r2SCAN predicts that CuIrS2 [R-3m] has a nearest neighbours (Cu–S) of 2.14 Å and a nearest neighbours (Ir–S) of 2.38 Å.
r2SCAN predicts that monoclinic Rb6Te2O9 [C2/c] has a nearest neighbours (Te–O) of 1.82 Å and a nearest neighbours (Rb–O) of 2.73 Å.
r2SCAN predicts that orthorhombic Ru2Rh3Pt [Cmcm] has a nearest neighbours (Ru–Rh) of 2.65 Å and a nearest neighbours (Pt–Pt) of 2.70 Å.
r2SCAN predicts that orthorhombic Sm3Co6Sn5 [Immm] has a nearest neighbours (Co–Co) of 2.53 Å, a nearest neighbours (Co–Sn) of 2.59 Å and a nearest neighbours (Sm–Co) of 3.04 Å.
r2SCAN+U predicts that monoclinic Na2CeUCl8 [P2/m] has a nearest neighbours (Ce–Cl) of 2.71 Å, a nearest neighbours (U–Cl) of 2.72 Å and a nearest neighbours (Na–Cl) of 2.79 Å.
r2SCAN+rVV10 predicts that tetragonal La4Ni3Bi8 [P-4m2] has a nearest neighbours (Ni–Bi) of 2.60 Å, a nearest neighbours (La–Ni) of 3.21 Å and a nearest neighbours (Bi–Bi) of 3.22 Å.
r2SCAN predicts that cubic TiFe2Ir [F-43m] has a nearest neighbours (Fe–Fe) of 2.59 Å, a nearest neighbours (Ti–Fe) of 2.59 Å and a nearest neighbours (Ti–Ir) of 2.59 Å.
r2SCAN+rVV10 predicts that Rb2P3 [Fmmm] has a nearest neighbours (P–P) of 2.15 Å and a nearest neighbours (Rb–P) of 3.44 Å.
r2SCAN+rVV10 gives triclinic C28H20N2 [P-1] a nearest neighbours (C–H) of 1.08 Å, a nearest neighbours (C–C) of 1.34 Å and a nearest neighbours (C–N) of 1.34 Å.
r2SCAN predicts that tetragonal Th2Ge [I4/mcm] has a nearest neighbours (Ge–Ge) of 3.04 Å and a nearest neighbours (Th–Ge) of 3.17 Å.
r2SCAN gives orthorhombic ZnGaAlO4 [Imma] a nearest neighbours (Al–O) of 1.91 Å, a nearest neighbours (Zn–O) of 1.96 Å and a nearest neighbours (Ga–O) of 1.98 Å.
r2SCAN+rVV10 predicts that monoclinic RbAgHfTeSe2 [P2_1/m] has a nearest neighbours (Ag–Se) of 2.63 Å, a nearest neighbours (Hf–Se) of 2.71 Å, a nearest neighbours (Ag–Te) of 2.83 Å and a nearest neighbours (Rb–Se) of 3.39 Å.
r2SCAN gives Mg2Ir2AgZn5 [P4/mbm] a nearest neighbours (Ir–Zn) of 2.55 Å, a nearest neighbours (Mg–Ir) of 2.61 Å and a nearest neighbours (Ag–Zn) of 2.78 Å.
r2SCAN+rVV10 predicts that monoclinic RbTlSe [P2_1/m] has a nearest neighbours (Tl–Se) of 2.92 Å and a nearest neighbours (Rb–Se) of 3.39 Å.
r2SCAN predicts that hexagonal LiCaPb [P-6m2] has a nearest neighbours (Li–Pb) of 2.86 Å, a nearest neighbours (Li–Ca) of 3.23 Å and a nearest neighbours (Ca–Pb) of 3.31 Å.
r2SCAN+rVV10 gives tetragonal SrHgBr4 [I4_1/a] a nearest neighbours (Hg–Br) of 2.65 Å and a nearest neighbours (Sr–Br) of 3.11 Å.
r2SCAN+rVV10 predicts that trigonal Mo3Se2S4 [P3m1] has a nearest neighbours (Mo–S) of 2.41 Å and a nearest neighbours (Mo–Se) of 2.51 Å.
r2SCAN predicts that orthorhombic La3Ni2Ga2 [Pbcm] has a nearest neighbours (Ni–Ga) of 2.51 Å, a nearest neighbours (La–Ni) of 2.76 Å and a nearest neighbours (La–Ga) of 3.04 Å.
r2SCAN+rVV10 predicts that monoclinic Hf(HPO4)2·H2O [P2_1/c] has a nearest neighbours (H–O) of 0.97 Å, a nearest neighbours (P–O) of 1.52 Å and a nearest neighbours (Hf–O) of 2.04 Å.
r2SCAN+rVV10 gives rhombohedral indium tribromide [R-3] a nearest neighbours (In–Br) of 2.69 Å.
r2SCAN predicts that orthorhombic Zr2Cu5Zn5 [Pmmm] has a nearest neighbours (Cu–Zn) of 2.42 Å, a nearest neighbours (Zn–Zn) of 2.46 Å, a nearest neighbours (Cu–Cu) of 2.49 Å and a nearest neighbours (Zr–Cu) of 2.83 Å.
r2SCAN predicts that orthorhombic Ni3CuAl2 [Cmmm] has a nearest neighbours (Ni–Al) of 2.47 Å and a nearest neighbours (Ni–Cu) of 2.47 Å.
r2SCAN+rVV10 predicts that Ba5In2Bi6 [Pbam] has a nearest neighbours (In–Bi) of 2.96 Å, a nearest neighbours (Bi–Bi) of 3.04 Å and a nearest neighbours (Ba–Bi) of 3.54 Å.
r2SCAN predicts that monoclinic La3Mg7Ga4 [C2/m] has a nearest neighbours (Mg–Ga) of 2.75 Å and a nearest neighbours (La–Ga) of 3.29 Å.